optB86b-vdW predicts that Ta<sub>5</sub>Se<sub>2</sub> (space group I4/mmm, tetragonal) has a total magnetic moment of 0.00 μB/formula unit. DFT-r2SCAN gives Ta7W (space group P-4m2) a total magnetic moment of 0.00 μB/formula unit. DFT-r2SCAN gives Mg<sub>3</sub>Cr<sub>2</sub>O<sub>7</sub> (space group Cmcm, orthorhombic) (remark: another spin order may be lower) a total magnetic moment of 4.00 μB/formula unit. DFT-r2SCAN predicts that La2Cu2Sn (space group Cmmm) has a total magnetic moment of 0.00 μB/formula unit. BLYP gives MoCo<sub>2</sub>Pt (space group I-4m2, tetragonal) a total magnetic moment of 1.64 μB/formula unit. DFT-r2SCAN gives L10 FePt (space group P4/mmm) a total magnetic moment of 3.54 μB/formula unit. DFT-r2SCAN predicts that YCo<sub>4</sub>Cu (space group Cmmm, orthorhombic) has a total magnetic moment of 6.0 μB/formula unit. HSE06+D3 predicts that full-Heusler Ru<sub>2</sub>MnGe (remark: in its own antiferromagnetic order) has a total magnetic moment of 0.00 μB/formula unit. DFT-r2SCAN predicts that Zr<sub>4</sub>ZnP (space group P4/mcc, tetragonal) has a total magnetic moment of 0.00 μB/formula unit. DFT-r2SCAN predicts that calcium zirconium oxide (space group R-3, rhombohedral) has a total magnetic moment of 0.00 μB/formula unit. DFT-r2SCAN gives LiYb2F7 (space group Cmm2) a total magnetic moment of 0.00 μB/formula unit. PBE+U gives Li<sub>3</sub>Mn<sub>6</sub>O<sub>13</sub> (space group C2/m, monoclinic) (remark: another spin order may be lower) a total magnetic moment of 19.01 μB/formula unit. DFT-r2SCAN gives Sr<sub>2</sub>Ca<sub>3</sub>F<sub>10</sub> (space group R-3m, rhombohedral) a total magnetic moment of 0.00 μB/formula unit. DFT-PBEsol predicts that DyCoSi (space group P4/nmm) (remark: another spin order may be lower) has a total magnetic moment of 4.76 μB/formula unit. DFT-r2SCAN gives SrAs2O6 (space group P63/mcm) a total magnetic moment of 0.00 μB/formula unit. DFT-r2SCAN predicts that Sc2Co3Ga5 (space group Ibam) has a total magnetic moment of 0.00 μB/formula unit. r²SCAN+U+rVV10 gives Co(OH)Cl (space group P6<sub>3</sub>mc, hexagonal) a total magnetic moment of 0.00 μB/formula unit. DFT-r2SCAN predicts that Ni<sub>3</sub>PbSn (space group Pnma, orthorhombic) has a total magnetic moment of 0.00 μB/formula unit. DFT-PBE predicts that SrNiSi<sub>2</sub>O<sub>6</sub> (space group C2/c, monoclinic) (remark: other calculations of this phase find no net moment) has a total magnetic moment of 2.0 μB/formula unit. DFT-r2SCAN predicts that C<sub>6</sub>H<sub>5</sub>N<sub>3</sub> (space group P2<sub>1</sub>/m, monoclinic) has a total magnetic moment of 0.00 μB/formula unit. rVV10 predicts that Ti<sub>2</sub>ZrMoS<sub>8</sub> (space group P2/m, monoclinic) (remark: another spin order may be lower) has a total magnetic moment of 0.81 μB/formula unit. DFT-r2SCAN predicts that Ca4Lu2O7 (space group R-3m) has a total magnetic moment of 0.00 μB/formula unit. DFT-r2SCAN predicts that Ca<sub>2</sub>CuNi<sub>2</sub>O<sub>5</sub> (space group Cmmm, orthorhombic) has a total magnetic moment of 0.00 μB/formula unit. MS-B86bl gives VFe<sub>3</sub> (space group Pm-3n, cubic) (remark: doubtful; another spin order may be lower) a total magnetic moment of 5.24 μB/formula unit.